Computed values

Ti5Sn3 contact on InAlAs2(001) by r2SCAN with HSE06 band edges (remark: this method failed its lab check) -> n-type Schottky barrier 0.43 eV, p-type Schottky barrier 0.93 eV
Os contact on SiGe(110) by r2SCAN with HSE06 band edges -> n-type Schottky barrier 0.54 eV, p-type Schottky barrier 0.50 eV
face-centered cubic Al(100) deposited on spinel ZnRh2O4(100) by r2SCAN+rVV10 with HSE06 band edges (remark: this method failed a lab check: a barrier's change between two metals on one substrate) -> n-type Schottky barrier 1.16 eV, p-type Schottky barrier 1.78 eV
Ti contact on Ge(110) by r2SCAN with HSE06 band edges -> n-type Schottky barrier 0.526 eV, p-type Schottky barrier 0.126 eV [experiment: Ti on Ge: Schottky barrier for electrons = 0.56 eV (n-type)]
Fm-3m TaC(100) on P212121 BeO2H2(001) by r2SCAN+rVV10 with HSE06 band edges (remark: this method failed a lab check: a barrier's change between two metals on one substrate) -> n-type Schottky barrier 1.57 eV, p-type Schottky barrier 6.03 eV
Pt3Zn contact on c-BN(001) by r2SCAN with HSE06 band edges (remark: this method failed its lab check) -> n-type Schottky barrier 3.91 eV, p-type Schottky barrier 1.87 eV
NiGe contact on ZnO(000-1) by r2SCAN with HSE06 band edges (remark: this method failed its lab check) -> n-type Schottky barrier 0.13 eV, p-type Schottky barrier 2.37 eV
hexagonal MoP(10-10) deposited on trirutile ZnSb2O6(100) by r2SCAN+rVV10 with HSE06 band edges (remark: this method failed a lab check: a barrier's change between two metals on one substrate) -> n-type Schottky barrier -0.286 eV, p-type Schottky barrier 3.10 eV